compound & space group & method & molar heat capacity C$_{p}$ at 300 K using a machine-learning force field [J/(mol K)] & lab value \\
\hline
monoclinic Zn$_{3}$Te$_{2}$Se & Cc & a learned potential, quasi-harmonic to first order, at constant pressure, without any electrons' part, on a structure that the potential relaxed and DFT didn't & 144.0 & - \\
Y8SiP6 & Fm-3m & a learned potential, quasi-harmonic to first order, at constant pressure, on a structure that the potential relaxed and DFT didn't & 346 & - \\
cubic Ba$_{2}$MgIrO$_{6}$ & Fm-3m & a learned potential, quasi-harmonic to first order, at constant pressure, on a structure that the potential relaxed and DFT didn't & 203 & - \\
monoclinic Co$_{3}$(AsO$_{4}$)$_{2}$ & P2$_{1}$/c & a learned potential, quasi-harmonic to first order, at constant pressure, on a structure that the potential relaxed and DFT didn't & 239 & - \\
trigonal Sc$_{3}$O & P-3m1 & a learned potential, quasi-harmonic to first order, at constant pressure, without any electrons' part, on a structure that the potential relaxed and DFT didn't & 89.2 & - \\
Be2TeSe & I-42d & a learned potential, quasi-harmonic to first order, at constant pressure, without any electrons' part, on a structure that the potential relaxed and DFT didn't & 80.8 & - \\
orthorhombic Ge$_{5}$Si$_{3}$O$_{16}$ & Cmmm & a learned potential, quasi-harmonic to first order, at constant pressure, without any electrons' part, on a structure that the potential relaxed and DFT didn't & 372 & - \\
Fe13Ge2 & C2/m & a learned potential, quasi-harmonic to first order, at constant pressure, without any electrons' part, on a structure that the potential relaxed and DFT didn't & 346 & - \\
orthorhombic LiTi$_{3}$N$_{4}$ & Cmmm & a learned potential, quasi-harmonic to first order, at constant pressure, on a structure that the potential relaxed and DFT didn't & 144.8 & - \\
monoclinic LuBO$_{3}$ & C2/c & a learned potential, quasi-harmonic to first order, at constant pressure, on a structure that the potential relaxed and DFT didn't & 78.5 & - \\
hexagonal Zr$_{2}$TaB$_{6}$ & P6/mmm & a learned potential, quasi-harmonic to first order, at constant pressure, without any electrons' part, on a structure that the potential relaxed and DFT didn't & 145.8 & - \\
trigonal LiZnScN$_{2}$ & P3m1 & a learned potential, quasi-harmonic to first order, at constant pressure, without any electrons' part, on a structure that the potential relaxed and DFT didn't & 94.0 & - \\
OsSi & P213 & a learned potential, quasi-harmonic to first order, at constant pressure, without any electrons' part, on a structure that the potential relaxed and DFT didn't & 43.2 & - \\
orthorhombic LiNiAsO$_{4}$ & Imma & a learned potential, quasi-harmonic to first order, at constant pressure, on a structure that the potential relaxed and DFT didn't & 126.7 & - \\
rhombohedral ScTi$_{4}$S$_{8}$ & R-3m & a learned potential, quasi-harmonic to first order, at constant pressure, without any electrons' part, on a structure that the potential relaxed and DFT didn't & 291 & - \\
ScOs3B4 & Cmcm & a learned potential, quasi-harmonic to first order, at constant pressure, without any electrons' part, on a structure that the potential relaxed and DFT didn't & 151.2 & - \\
rhombohedral LaSc$_{3}$ZrSe$_{8}$ & R-3m & a learned potential, quasi-harmonic to first order, at constant pressure, without any electrons' part, on a structure that the potential relaxed and DFT didn't & 309 & - \\
L12 ZrIr$_{3}$ & Pm-3m & a learned potential, quasi-harmonic to first order, at constant pressure, on a structure that the potential relaxed and DFT didn't & 96.4 & - \\
cubic Na$_{6}$Fe$_{2}$ClO$_{8}$F & Fm-3m & a learned potential, quasi-harmonic to first order, at constant pressure, on a structure that the potential relaxed and DFT didn't & 376 & - \\
Cu4Cd2Zn & R-3 & a learned potential, quasi-harmonic to first order, at constant pressure, without any electrons' part, on a structure that the potential relaxed and DFT didn't & 174.3 & - \\
Cu2Hg & Fd-3m & a learned potential, quasi-harmonic to first order, at constant pressure, without any electrons' part, on a structure that the potential relaxed and DFT didn't & 76.2 & - \\
ScGa3S6 & P-31c & a learned potential, quasi-harmonic to first order, at constant pressure, without any electrons' part, on a structure that the potential relaxed and DFT didn't & 222 & - \\
Th2S3-type Ti2O3 & Pnma & a learned potential, quasi-harmonic to first order, at constant pressure, without any electrons' part, on a structure that the potential relaxed and DFT didn't & 89.0 & Ti2O3 (corundum structure, R-3c): heat capacity = 97.4 J/(mol K) (300 K) \\
D88 Ti$_{5}$Si$_{3}$ & - & a learned potential, quasi-harmonic to first order, at constant pressure, without any electrons' part, on a structure that the potential relaxed and DFT didn't & 174.4 & heat capacity = 187 J/(mol K) (298.15 K) \\
YSnSbO6 & P312 & a learned potential, quasi-harmonic to first order, at constant pressure, without any electrons' part, on a structure that the potential relaxed and DFT didn't & 166.5 & - \\
tetragonal TiTa$_{4}$Al$_{3}$ & I4/mcm & a learned potential, quasi-harmonic to first order, at constant pressure, without any electrons' part, on a structure that the potential relaxed and DFT didn't & 182.4 & - \\
AlSb & F-43m & a learned potential, quasi-harmonic to first order, at constant pressure, without any electrons' part, on a structure that the potential relaxed and DFT didn't & 45.4 & heat capacity = 48.4 J/(mol K) (zincblende) \\
monoclinic ScZr$_{5}$N$_{6}$ & C2/m & a learned potential, quasi-harmonic to first order, at constant pressure, without any electrons' part, on a structure that the potential relaxed and DFT didn't & 233 & - \\
FeCo4Ga & P3m1 & a learned potential, quasi-harmonic to first order, at constant pressure, without any electrons' part, on a structure that the potential relaxed and DFT didn't & 140.4 & - \\
monoclinic V$_{3}$Ni$_{7}$ & C2/m & a learned potential, quasi-harmonic to first order, at constant pressure, without any electrons' part, on a structure that the potential relaxed and DFT didn't & 233 & - \\
triclinic Li$_{18}$ZnNi$_{3}$Mn$_{4}$(CO$_{3}$)$_{8}$F$_{18}$ & P-1 & a learned potential, quasi-harmonic to first order, at constant pressure, without any electrons' part, on a structure that the potential relaxed and DFT didn't & 1353 & - \\
triclinic CaAl$_{2}$Si$_{6}$O$_{16}$ & P1 & a learned potential, quasi-harmonic to first order, at constant pressure, without any electrons' part, on a structure that the potential relaxed and DFT didn't & 382 & - \\